Calculated properties

Calculations on YCu2Ge2 in #139 with PBEsol yield a lowest zone-center optical phonon frequency of 64 cm^-1, a maximum phonon frequency ω_max at the Gamma point (no NAC) of 269 cm^-1 and an in-phase vibration frequency of Y and its periodic replicas of 122.7 cm^-1.